compound  symmetry  case  theory  remark  interstitial fluorine binding energy [eV]
Hf2TaC3  Pnma  F interstitial  DFT-r2SCAN  with one C atom pushed out of its site, with the framework broken  -0.64